Simulation summary

## Ca2SnGeN4 (space group Pmn21)
DFT-r2SCAN results
Vzz(Ca): -4.63 ×10²¹ V/m²
EFG asymmetry parameter η at the Ca site: 0.25
absolute value of eQV_zz/h at the calcium nucleus: 4.57 MHz
highest zero-field quadrupole resonance frequency of the Ca nuclei: 0.973 MHz
Vzz(Sn): -6.61 ×10²¹ V/m²
EFG asymmetry parameter η at the Sn site: 0.41

## tetragonal CoPd6Au (space group P4/mmm)
DFT-r2SCAN results
Vzz(Co): -3.21 ×10²¹ V/m²
EFG asymmetry parameter η at the Co site: 0.00
absolute value of eQV_zz/h at the cobalt nucleus: 32.6 MHz
highest zero-field quadrupole resonance frequency of the Co nuclei: 6.99 MHz

## cubic FeBe5 (space group F-43m)
DFT-r2SCAN results
Vzz(Fe): 1.20 ×10²¹ V/m²
EFG asymmetry parameter η at the Fe site: 0.00

## hexagonal Co6CuP4 (space group P-6m2)
DFT-r2SCAN results
Vzz(Cu): 1.34 ×10²¹ V/m²
EFG asymmetry parameter η at the Cu site: 0.00
absolute value of eQV_zz/h at the copper nucleus: 7.14 MHz
highest zero-field quadrupole resonance frequency of the Cu nuclei: 3.57 MHz